Computed values

DFT (r2SCAN) gives barium rhodate (space group P63/mmc, No. 194) (remark: elastically unstable) a theoretical density of 6.69 g cm⁻³.
r2SCAN+rVV10 gives amorphous 70.6HfO2–17.6La2O3–11.8SiO2 (mol%) (remark: a learned potential made the glass) a mass per unit volume of 7.75 g cm⁻³.
DFT (r2SCAN) gives La5Pb3C (space group P63/mcm) a theoretical density of 7.86 g cm⁻³.
r2SCAN+U predicts that FeCr3(PO4)6 (space group P1, No. 1) has a theoretical density of 3.09 g cm⁻³.
r2SCAN+rVV10 gives amorphous La54Si46 oxynitride with 23% N (remark: a learned potential made the glass) a density (d) of 5.002 g cm⁻³, a tensile modulus of 88.697 GPa, an average cation coordination number of 5.614, an average nearest-neighbor bond length of 2.255 Å and a formation energy per atom (E_form) of -2.985 eV atom⁻¹.
rev-vdW-DF2 gives SiSbS3 (space group R-3, No. 148) a theoretical density of 3.512 g cm⁻³, a mean NN distance of 2.287 Å, a unit-cell parameter a of 6.436 Å, a c-axis length of 19.45 Å and an avg. NN distance (S) of 2.159 Å.
DFT (r2SCAN) gives orthorhombic GdTiO3 a theoretical density of 7.16 g cm⁻³, an energy relative to competing phases of 2 meV/atom and a cohesive energy of the solid of 6.94 eV atom⁻¹.
r2SCAN+rVV10 gives amorphous 56.6In2O3–20.4Ga2O3–23HfO2 (mol%) (remark: a learned potential made the glass) a mass per unit volume of 6.92 g cm⁻³.
DFT (r2SCAN) predicts that Ba2V2Se2OF2 (space group I4/mmm, No. 139) (-0.75% uniaxial deformation along [100]) (remark: not the ground state) has a theoretical density of 5.613 g cm⁻³, a mean NN distance of 2.489 Å and a min. F–1NN distance of 2.633 Å.
DFT (r2SCAN) gives HfCo15Ga16 (space group Fm-3m, No. 225) a theoretical density of 9.31 g cm⁻³, an energy relative to competing phases of 65 meV/atom, a cohesive energy of the solid of 3.99 eV atom⁻¹ and a total density of states (TDOS) at E_F of 0.29 per eV per atom.
r2SCAN+rVV10 gives MgHgZn2S4 (space group I-42m, No. 121) a theoretical density of 4.67 g cm⁻³, an energy relative to competing phases of 40 meV/atom and a cohesive energy of the solid of 3.20 eV atom⁻¹.
DFT (r2SCAN) gives zinc germanium nitride (space group I-42d, No. 122) a theoretical density of 6.06 g cm⁻³, an energy relative to competing phases of 6 meV/atom and a cohesive energy of the solid of 4.04 eV atom⁻¹.
DFT (PBEsol) predicts that MnPb4 (space group Fmmm, No. 69) (remark: not the ground state) has a theoretical density of 10.49 g cm⁻³, a mean NN distance of 2.859 Å, a unit-cell parameter a of 6.575 Å, a b lattice parameter of 6.609 Å, a c-axis length of 12.88 Å and a mean bond length between the Pb site and its 8 nearest neighbours of 3.168 Å.
r2SCAN+rVV10 predicts that amorphous Zn40Ta31Ti29 oxide (remark: a learned potential made the glass) has a density (d) of 6.097 g cm⁻³, a tensile modulus of 92.704 GPa, an average cation coordination number of 5.138, an average nearest-neighbor bond length of 1.964 Å and a formation energy per atom (E_form) of -2.689 eV atom⁻¹.
revTPSS predicts that triiron aluminide (space group Pm-3n, No. 223) has a theoretical density of 6.89 g cm⁻³ and a total density of states (TDOS) at E_F of 0.49 per eV per atom. When Fe3Al (ordered bcc, Fm-3m) is measured, the density is 6.67 g/cm³.
r2SCAN0 predicts that BiMg15ScSi7O32 (space group Cm, No. 8) has a theoretical density of 4.04 g cm⁻³ and an energy relative to competing phases of 89 meV/atom.
DFT (r2SCAN) predicts that Nb5Si (space group Cmmm, No. 65) has a theoretical density of 7.925 g cm⁻³, a mean NN distance of 2.781 Å, a unit-cell parameter a of 4.370 Å, a b lattice parameter of 13.58 Å, a c-axis length of 3.480 Å and a mean bond length between the Nb site and its 14 nearest neighbours of 3.017 Å.
DFT (r2SCAN) predicts that Rb2TeCl2F4 (space group P-1, No. 2) has a theoretical density of 3.35 g cm⁻³, an energy relative to competing phases of 24 meV/atom and a cohesive energy of the solid of 3.37 eV atom⁻¹.
DFT (r2SCAN) gives YZrSb (space group I4/mmm, No. 139) a theoretical density of 6.58 g cm⁻³, an energy relative to competing phases of 15 meV/atom, a cohesive energy of the solid of 5.05 eV atom⁻¹ and a total density of states (TDOS) at E_F of 0.94 per eV per atom.
DFT (r2SCAN) gives LiMgPdSb (space group F-43m, No. 216) a theoretical density of 6.27 g cm⁻³, an energy relative to competing phases of 91 meV/atom, a cohesive energy of the solid of 3.09 eV atom⁻¹ and a total density of states (TDOS) at E_F of 0.10 per eV per atom.
r2SCAN+rVV10 gives amorphous 66.7SiO2–33.3Ta2O5 (mol%) (remark: a learned potential made the glass) a mass per unit volume of 4.96 g cm⁻³.
r2SCAN+rVV10 predicts that amorphous Ge21Se79 (remark: a learned potential made the glass) has a density (d) of 4.176 g cm⁻³, a tensile modulus of 13.738 GPa, an average coordination number of 2.417, an average nearest-neighbor bond length of 2.375 Å and a formation energy per atom (E_form) of -0.104 eV atom⁻¹.
r2SCAN+rVV10 predicts that amorphous As14Te74Se12 (remark: a learned potential made the glass) has a mass per unit volume of 5.42 g cm⁻³.
DFT (PBEsol) gives Nb4GaB (space group P4/mcc, No. 124) a theoretical density of 8.31 g cm⁻³, an energy relative to competing phases of 26 meV/atom and a total density of states (TDOS) at E_F of 0.66 per eV per atom.